Calculated properties

| crystal | space group | method | remark | result |
|---|---|---|---|---|
| Sc$_3$YGe | I4/mmm, tetragonal | r²SCAN | - | largest atomic moment 0.05 μB; magnetisation 0.03 T; size of the spin polarisation at Fermi level 25 %; lead of parallel spins over the best other order 0.0 meV per magnetic atom |
| CdLa | Pmma, orthorhombic | GGA-PBEsol | - | formation energy -0.32 eV/atom |
| NiSeO$_4$ | Cmcm, orthorhombic | a study of an altermagnet's splitting in HSE06 (with r²SCAN's k-mesh correction) | from a coarse k-mesh | mean altermagnetic splitting in HSE06 0.016 eV |
| In$_2$ScGaN$_4$ | R3m, rhombohedral | GGA-PBEsol | - | volume 11.4 Å³/atom |